When monoclinic Cs$_2$MoO$_2$S$_2$ (space group C2/c) is calculated with vdW-DF, the conventional cell volume is 831.9 Å³, the number of atoms in the cell is 28 and the volume per atom is 29.71 Å³.